First-principles data

TASK gives trigonal Mo2W2SeTe7 [No. 156] (+2% [1-100] uniaxial strain, lateral dimensions fixed) a conduction-band effective mass of 0.68 m₀.

r2SCAN meta-GGA predicts that monoclinic Ga8Pt3La3 [No. 12] has a real part of the dielectric constant at a wavelength of 633 nm of -2.2 and an ε2 at 633 nm of 25.

HSE06 hybrid DFT predicts that A15 Ta3Au [Pm-3n] (+1% biaxial strain in the (001) plane) has a lowest Γ-point phonon frequency excluding acoustic modes (imaginary reported as negative) of 73.20 cm-1.

r2SCAN+rVV10 gives RbBiCl4 [C2/c] an electron effective mass mn* (density of states) of 5.8 m₀, a conduction-band effective DOS at room temperature of 3.5e+20 cm⁻³, a ΔE to next CB of 0.06 eV, a mh of 2.6 m₀, a density-of-states mass md* for holes of 3.7 m₀ and a NV (300 K) of 1.8e+20 cm⁻³.

r2SCAN meta-GGA predicts that LaAuGaAl2 [Imm2] has a spectral width of the hyperbolic regime of 0.00 eV and an avg. Im ε_inter for λ from 800 to 2500 nm of 37.

r2SCAN meta-GGA gives wurtzite-stannite Cu2HgGeS4 [Pmn21] a c-axis electron effective mass of 0.11 m₀, a me*[100] of 0.12 m₀ and a b-axis electron effective mass of 0.13 m₀.

r2SCAN meta-GGA predicts that tetragonal SnZn4Au3La2 [No. 115] has an abs. cross section per particle volume (small sphere in water, 400–700 nm) of 20 μm²/μm³ and an abs. cross section per particle volume (small sphere in water, 700–1350 nm) of 5.3 μm²/μm³.

r2SCAN+U predicts that trigonal AlNiCuF6 [No. 163] has a G-modulus of 12.0 GPa, a modulus of elasticity of 34.1 GPa, a Poisson's ratio of 0.42, a ρ of 4.26 g/cm³, a bulk modulus of 62.7 GPa and a universal elastic anisotropy index of 6.9.

r2SCAN meta-GGA predicts that RbSc(SeO4)2 [P-3] has a magnitude of CQ(Sc) of 4.30 MHz, a highest Sc NQR frequency of 0.920 MHz, an electric field gradient (EFG) Vzz at selenium nuclei of -6.74 ×10²¹ V/m² and a quadrupole asymmetry parameter for selenium of 0.00.

r2SCAN meta-GGA predicts that RbCrVS3 [P21/m] has a conduction-band effective mass of 3.90 m₀.

DFT-LDA predicts that a neutral vacant copper site (VCu) in monoclinic CuKH2 [No. 12] (supercell of 32 atoms) (remark: doubtful) has a net spin magnetisation per cell of 0.296 Bohr magnetons and a largest local spin magnetic moment μ_spin of 0.084 Bohr magnetons.

r2SCAN meta-GGA predicts that hexagonal GaCu2Ca [No. 194] has a plasma frequency ωp of 6.34 eV, a root-mean-square Fermi velocity of 8.87 ×10⁵ m/s, a ρ0 × λ of 11.5 ×10⁻¹⁶ Ω m², a minimum plasma frequency of 3.29 eV, a maximum Drude plasma frequency of 7.41 eV and a product of bulk resistivity and mean free path (ρ0λ) along the optimal axis of 8.73 ×10⁻¹⁶ Ω m².

r2SCAN+rVV10 predicts that monoclinic VAgBaS4 [No. 11] has a heat of formation of -1.2 eV atom⁻¹.

r2SCAN+rVV10 predicts that the MgF2(100)–Pd(001) interface (remark: this method failed a lab check: a work of adhesion's change between two substrates) has an interfacial cleavage energy of 0.44 J m⁻², an adhesion energy Wad (capped at twice the metal's surface energy) of 0.44 J m⁻² and a Young contact angle θY of 142 deg.

r2SCAN+rVV10 gives Pnma CaSnO3(010) on P-3m1 CaMg2Sb2(0001) a work of separation (WoS) of 2.01 J m⁻², a minimum distance across the interface d_min of 1.97 Å and an interfacial dipole shift of 0.14 eV.

r2SCAN meta-GGA gives BaCu4As2 [R-3m] a shortest Cu–As bond length of 2.43 Å and a shortest Ba–As bond length of 3.29 Å.